{"formula": "AlZn2", "sg": "P-3m1", "xc": "r2SCAN", "spectral position of the reflectivity minimum [nm]": 520, "reflectivity at the bottom of the spectral dip [%]": 80}
{"formula": "GaRh9Nb2", "sg": "P4/mmm", "xc": "r2SCAN", "spectral position of the reflectivity minimum [nm]": 520, "reflectivity at the bottom of the spectral dip [%]": 62}